DFT-r2SCAN run on low quartz (silica), Zr_Si–Cu_i complex (remark: the host may rearrange around Zr_Si–Cu_i(-1)) finished: metastable transition level above valence band (0/-1) = 4.19 eV
DFT-HSE06 run on monoclinic HfO2 (P21/c), Ca on Hf's site (remark: the host may rearrange around Ca_Hf(0)) finished: metastable transition level above valence band (0/-1) = 1.55 eV, metastable transition level below conduction band (0/-1) = 4.13 eV
DFT-r2SCAN run on cubic yttrium oxide, Ge_Y–H_i complex (remark: some electrons of Ge_Y–H_i(-4) may be the host's own) finished: metastable transition level above valence band (-3/-4) = 4.76 eV
DFT-r2SCAN run on monoclinic zirconia (P2_1/c), O_i finished: metastable transition level above valence band (+2/+1) = 0.15 eV, metastable transition level above valence band (+1/0) = 0.32 eV, metastable transition level above valence band (0/-1) = 2.01 eV, metastable transition level above valence band (-1/-2) = 1.32 eV
DFT-HSE06 run on anatase (titanium dioxide), Mg_Ti–H_i complex finished: metastable transition level above valence band (0/-1) = 0.87 eV, metastable transition level below conduction band (0/-1) = 2.77 eV
DFT-r2SCAN run on diamond cubic Si (Fd-3m), As on Si's site next to interstitial F finished: metastable transition level above valence band (+2/+1) = 0.41 eV
DFT-r2SCAN run on disilicon dinitride oxide (Cmc2_1), B_Si–F_O complex (remark: B_Si–F_O(-2) is lower with its parts further apart; the host may rearrange around B_Si–F_O(-2)) finished: metastable transition level above valence band (-1/-2) = 5.13 eV
DFT-r2SCAN run on zincblende gallium antimonide (F-43m), Be_Ga–v_Sb complex (remark: the host may rearrange around Be_Ga–v_Sb(-2)) finished: metastable transition level above valence band (-1/-2) = 0.27 eV
DFT-r2SCAN run on hexagonal gallium nitride, Ca_Ga–v_Ga complex (remark: the host may rearrange around Ca_Ga–v_Ga(-1); Ca_Ga–v_Ga can rearrange into a lower defect) finished: metastable transition level above valence band (-1/-2) = 1.57 eV
DFT-r2SCAN run on zincblende boron nitride, S_N–H_i complex finished: metastable transition level above valence band (+1/0) = 1.91 eV
DFT-r2SCAN run on zincblende gallium arsenide (F-43m), Ga_As–v_As complex (remark: Ga_As–v_As(-3) can rearrange into a lower defect; Ga_As–v_As can rearrange into a lower defect) finished: metastable transition level above valence band (-2/-3) = 0.87 eV
DFT-r2SCAN run on c-indium oxide, Si_In–v_In complex (remark: the host may rearrange around Si_In–v_In(+1)) finished: metastable transition level above valence band (+1/0) = 1.16 eV
DFT-HSE06 run on α-alumina, N_O–H_i complex (remark: N_O–H_i(+4) may not be converged; the host may rearrange around N_O–H_i(+4)) finished: metastable transition level above valence band (+4/+3) = 0.63 eV, metastable transition level below conduction band (+4/+3) = 7.48 eV